| Crystal | Symmetry | Theory | Remark | Result |
|---|---|---|---|---|
| NiPdMn2Sb2 | R3m | GGA-PBEsol | another spin order may be lower | total spin moment 8.01 μB per formula unit |
| Ti2Si2O7 | C2/m | GGA-PBEsol | other calculations of this phase find no net moment | total spin moment per formula unit 1.86 μB |
| Ti2Cu3Ga | Cmmm | optB88-vdW | another spin order may be lower | magnetic moment per formula unit 1.81 μB |
| CuBeAlTe3 | I-42d | r²SCAN | - | total magnetic moment per formula unit 0.00 μB |
| GaFe2Ba3O9 | P-3m1 | r²SCAN+U | - | net moment per formula unit 7.09 μB |
| Zn2SrAsP | P2/m | r²SCAN | - | total magnetic moment 0.00 μB per formula unit |
| RbCsTe | F-43m | r²SCAN | - | net magnetic moment 0.00 μB per formula unit |
| Pt6InGa5 | P6/mmm | r²SCAN | - | total spin moment per formula unit 0.00 μB |
| hcp CrH | - | PBE0 | in its own antiferromagnetic order | total spin moment 0.00 μB per formula unit |
| Hf2VRu | P4/mmm | rSCAN | not the ground state | magnetic moment 2.79 μB per formula unit |
| NbHfC2 | P4/mmm | r²SCAN | - | magnetic moment 0.00 μB per formula unit |
| AuLiF6 | R-3 | r²SCAN+rVV10 | - | magnetic moment 0.00 μB/formula unit |
| PuNiNaSe3 | Cmcm | r²SCAN | - | magnetic moment per formula unit 0.00 μB |
| FeAl2Co3 | P-3m1 | MS2 | - | total spin moment 5.04 μB per formula unit |
| NiCrF6 | R-3 | HSE | - | net magnetic moment 0.00 μB per formula unit |
| RuMoHf | P-3m1 | r²SCAN | - | magnetic moment 0.00 μB per formula unit |
| Sb2HCl5 | Pm | r²SCAN+D4 | - | net moment m per formula unit 0.00 μ_B |
| Pt5Fe4 | I4/mmm | LDA | - | net moment per formula unit 12.86 μB |
| Ni4Co5V3 | C2/m | r²SCAN | - | net magnetic moment 3.1 μB per formula unit |
| alpha-ZrSb2 | - | r²SCAN | - | magnetic moment 0.00 μB/formula unit |
| Ta9As | P4/nmm | r²SCAN+rVV10 | - | magnetic moment 0.00 μB per formula unit |
| RuThSb | F-43m | GGA-PBE | - | net moment 0.00 μB/formula unit |
| Fe2AlO4 spinel | Fd-3m | GGA-PBEsol | - | total spin moment 9.00 μB/formula unit |
| AlFe3Mg2 | R-3m | BLYP | other calculations of this phase find no net moment | total spin moment 5.72 μB/formula unit |
| orthorhombic CrLaO3 | - | HSE | not the ground state | total magnetic moment 3.0 μB/formula unit |
| NiCo2Ge2 | Pmma | r²SCAN | - | magnetic moment 0.74 μB/formula unit |
| Ga2PtMn5O12 | C2/m | GGA-PBEsol | the magnetic order is undecided | magnetic moment 4.34 μB/formula unit |
| WBaNF5 | Pmn21 | HSE | - | total spin moment 0.00 μB per formula unit |
| RuIrSi | Pnma | r²SCAN | - | magnetic moment 0.00 μB per formula unit |
| MnCd2Tl3F9 | P-3m1 | r²SCAN+U | - | magnetic moment per formula unit 0.00 μB |
| Y2C electride | R-3m | r²SCAN+rVV10 | - | magnetic moment per formula unit 0.29 μB |
| AgRb2F5 | F222 | r²SCAN | - | net moment 0.00 μB/formula unit |